DFT results

* Ca3AlP3 [Pnma], aluminum on the phosphorus site, 4c site (0.04, 0.25, 0.35), most favorable growth conditions for this defect: r2SCAN with HSE06 band edges formation energy ΔEf with the Fermi level at the center of the bandgap 1.95 eV
* Mo contact on In2AsP(110): r2SCAN with HSE06 band edges (remark: this method failed a lab check: a barrier's change between two contacts on one III–V crystal; this method failed a lab check: a barrier's change between two nitrides or other such compounds on Si or Ge) n-type Schottky barrier -0.16 eV, p-type Schottky barrier 0.91 eV